{"compound": "Ni₂ZnB", "space_group": "C2/m, monoclinic", "method": "r2SCAN+rVV10", "cell volume V (Z = 4) [Å³]": 156.3}
{"compound": "BaMn₂FeSi₂O₉", "space_group": "C2, monoclinic", "method": "r2SCAN+U", "cell volume V [Å³]": 755.4, "number of atoms in the cell": 60}